DFT results

Compound; Space group; System; Functional; Remark; Result
orthorhombic TaZn2N3; Cmc21; -; DFT-r2SCAN; -; "electron Fröhlich parameter α_e 0.963; binding energy of the electron polaron 70 meV; polaron mass for electrons 0.94 mₑ; hole Fröhlich coupling constant 1.37; E_b (hole polaron) 100 meV; polaron-renormalised hole mass 2.1 mₑ"
β-Al0.75In0.5Ga0.75O3/β-Al1.25In0.5Ga0.25O3 on β-Al1.25In0.5Ga0.25O3(−201); -; -; a dielectric-dependent hybrid with spin–orbit coupling; -; "conduction band offset ΔE_c (positive if lower in the first layer) 0.405 eV; calculated energy gap of the first layer 4.985 eV; calculated energy gap of the second layer 5.589 eV"
tetragonal Ni3CoTi8; P4/mmm; -; DFT-r2SCAN; -; "average volume of cobalt atoms by Bader partitioning 17.8 Å3; average volume of nickel atoms by Bader partitioning 17.7 Å3"
monoclinic NiGdO2; C2/m; -; r2SCAN+U; -; "nearest-neighbour Ni–O distance 1.81 Å; nearest-neighbour Gd–O distance 2.32 Å"
monoclinic MoAgKBr6; C2/c; -; r2SCAN+U+rVV10; -; "average volume of potassium atoms by Bader partitioning 21.9 Å3; average volume of silver atoms by Bader partitioning 18.0 Å3; average volume of molybdenum atoms by Bader partitioning 15.2 Å3; average volume of bromine atoms by Bader partitioning 38.1 Å3"
rhombohedral Zn4MgS3Se2; R3m; -; PBEsol+D3(BJ); -; calculated minimum direct band gap 1.579 eV
orthorhombic Bi12Rh3Cl2; Fddd; -; r2SCAN+rVV10; -; "n(Rh 4d) per atom summed over filled states 8.4; occupied Rh 4d band centre relative to E_F -2.61 eV; n(Bi 6s) per atom summed over filled states 1.9; occupied Bi 6s band centre relative to E_F -10.84 eV; n(Bi 6p) per atom summed over filled states 2.9; occupied Bi 6p band centre relative to E_F -3.00 eV"
monoclinic ZrO2; P21/c; C on O's site next to F on O's site; DFT-HSE06; -; pairing energy (C_O[2-] + F_O[+] → (C_O–F_O)[-], positive if bound) 0.62 eV
Cs5AuAs2; R-3m; (11-20) surface, 12.3 Å film; PET-OMat-S (machine-learned potential); -; γ_surf 0.14 J/m2
hexagonal La2O3; P-3m1; N_O-N_O; DFT-HSE06; "N_O–N_O(+4) may not be converged; a level of N_O–N_O may be missing"; total magnetic moment in charge state +4 0 μB
tetragonal Pt2CoZr; I4/mmm; (100) slab, 7.8 Å thin film; DFT-r2SCAN; -; magnetic moment 0.36 μB per atom
monoclinic Al3YO6; C2/c; -; DFT-r2SCAN; without LO-TO splitting; highest Γ-point phonon frequency 892 1/cm
rhombohedral In4CdP4Se; R3m; N_Se defect; DFT-HSE06; -; "(0/-) CTL above the VBM 0.06 eV; (0/-) CTL below the CBM 1.19 eV"
monoclinic PdNa2F4; P21/c; -; DFT-r2SCAN; -; bulk modulus B_0 44 GPa
interface of AlGaN (Al content 68.75%) with AlGaN (Al content 31.25%), coherently strained to (0001)-oriented GaN; -; -; HSE06 with spin–orbit coupling; -; "conduction band offset ΔE_c (positive if lower in the first layer) -0.476 eV; calculated energy gap of the first layer 4.45 eV; calculated energy gap of the second layer 3.80 eV"
CuGaSi2O6; R32; -; DFT-HSE06; -; calculated band gap E_g 1.89 eV
tetragonal Nb7HfSi8O32; I-42m; -; DFT-r2SCAN; -; average volume per atom 10.7 Å3/atom
PbBi2Se4; R-3m; -; r2SCAN+rVV10; -; "DOS effective mass m_d* of the conduction band 0.24 mₑ; effective DOS N_c (T = 300 K) 2.9e+18 cm⁻³; splitting between the lowest and second-lowest conduction bands 0.79 eV; effective mass of a hole (m*_h) 0.38 mₑ; valence-band density-of-states effective mass 0.37 mₑ; effective density of states for holes at T = 300 K 5.7e+18 cm⁻³"
BaZn(CO3)F2; P63/m; -; DFT-r2SCAN; -; calculated band gap E_g 5.78 eV
hexagonal CdSe; P63mc; Br_Se defect, on the 2b lattice site, (x, y, z) = (1/3, 2/3, 0.44); DFT-HSE06; -; "(+/0) CTL above the VBM 1.54 eV; (+/0) CTL below the CBM 0.02 eV"
monoclinic PrP5; P21/m; -; r2SCAN with spin–orbit coupling; The undoped crystal's own electrons and holes change the coefficient by 10 μV/K or more up to 10¹⁸ per cm³ at 300 K, up to 10²⁰ at 600 K and up to 10²⁰ at 900 K, and the second set's often at heavier doping and lower temperature too. Those values, of which some even have their sign reversed, hang on the gap, and on giving electrons and holes the same relaxation time. r2SCAN usually makes a gap too narrow. In the DFT code and without spin-orbit coupling, HSE06 gives these bands a gap of 0.53 eV; "undoped thermopower S at 300 K with relaxation time inversely proportional to the DOS -153 μV K⁻¹; undoped thermopower S at 600 K with relaxation time inversely proportional to the DOS -146 μV K⁻¹; undoped thermopower S at 900 K with relaxation time inversely proportional to the DOS -134 μV K⁻¹"
orthorhombic V2O3; Pbca; -; r2SCAN+U; -; energy separation to the next valence band of the same spin 0.00 eV
Zn23SiSe18S6; Cm; -; r2SCAN+rVV10; -; average volume per atom 21.8 Å3/atom
tetragonal Pd2LaSbP; P4/nmm; (100) slab, 6.7 Å thin film; DFT-PBEsol; -; calculated band gap E_g 0.00 eV